[MACE-MPA-0 (machine-learned potential)] β-germanium nitride: conventional cell volume = 177.3 Å³, number of atoms in the cell = 14
[r2SCAN+rVV10] RbInP2Se6 [P-1]: cell volume V = 550.2 Å³, number of atoms in the cell = 20
[PET-MAD-S 1.6+D3(BJ) (machine-learned potential)] MgZn₃O₄ [P4̄3m, cubic]: unit cell volume = 93.44 Å³, number of formula units Z = 1
[DFT (r2SCAN)] Ag₂BiO₃ [Pnn2, orthorhombic]: cell volume (24 atoms) = 365.3 Å³
[DFT (r2SCAN)] Sc₄NiCu [F4̄3m, cubic]: volume of the unit cell (96 atoms) = 1819 Å³, volume per atom = 18.95 Å³
[PET-OMAD-S (machine-learned potential)] BaCdCuAs2 [I-4m2]: unit-cell volume = 225.7 Å³, number of atoms in the cell = 10, volume per atom = 22.57 Å³
[DFT (r2SCAN)] NaIn3P2Se2 [P-4m2]: unit cell volume (8 atoms) = 225.0 Å³
[SevenNet-0 (machine-learned potential)] Sc₄Co₃RuC₈ [I4̄2m, tetragonal]: cell volume V = 338.5 Å³, number of formula units Z = 2, volume per atom = 10.58 Å³
[DFT (r2SCAN)] Sr2HfZrO6 [P21/c]: unit cell volume (20 atoms) = 275.4 Å³
[hybrid DFT (HSE06)] SrYO2Br [I4mm]: cell volume V (10 atoms) = 214.3 Å³, volume per atom = 21.43 Å³
[hybrid DFT (HSE06)] Ra₂AuInO₄ [P4/mmm, tetragonal]: cell volume V = 152.3 Å³, number of formula units Z = 1
[MACE-MPA-0 (machine-learned potential)] hcp cadmium: cell volume = 45.99 Å³, number of atoms in the cell = 2, volume per atom = 22.99 Å³
[DFT (PBEsol)] AgCuIn₂ [P3̄m1, trigonal]: unit-cell volume (4 atoms) = 80.52 Å³
[r2SCAN+rVV10] rock-salt HgTe [Fm-3m]: unit cell volume = 220.9 Å³, number of formula units Z = 4, volume per atom = 27.61 Å³
[DFT (PBE)] KNa₂BN₂ [I4/mmm, tetragonal]: cell volume = 188.2 Å³, number of formula units Z = 2, volume per atom = 15.68 Å³
[DFT (r2SCAN)] LaCdSnH [P4/nmm, tetragonal]: unit cell volume (Z = 2) = 169.5 Å³
[SCAN+rVV10] sphalerite-type cadmium selenide: cell volume (Z = 4) = 227.2 Å³
[SevenNet-l3i5 (machine-learned potential)] PbSc₂RuO₆ [R3, rhombohedral]: conventional cell volume (hexagonal axes) = 391.1 Å³, number of atoms in the cell = 30
[DFT (PBEsol)] Sr₂HfTiO₆ [P4mm, tetragonal]: unit cell volume = 128.5 Å³, number of atoms in the cell = 10
[DFT (PBEsol)] AgRhPdZn [F-43m]: unit cell volume = 232.0 Å³, number of formula units Z = 4, volume per atom = 14.50 Å³
[EAM (force field)] CoNi₂Cu₂ [R3̄m, rhombohedral]: unit-cell volume (hexagonal axes, 15 atoms) = 169.8 Å³
[DFT (r2SCAN)] V₅GaC₂ [Immm, orthorhombic]: unit cell volume = 181.0 Å³, number of formula units Z = 2, volume per atom = 11.31 Å³
[DFT-LDA] Sc2PtPd [Fm-3m]: volume of the conventional unit cell = 268.3 Å³, number of formula units Z = 4
[DFT (PBEsol)] AgAl₃As₂Se₂ [P4̄m2, tetragonal]: unit cell volume (Z = 1) = 188.4 Å³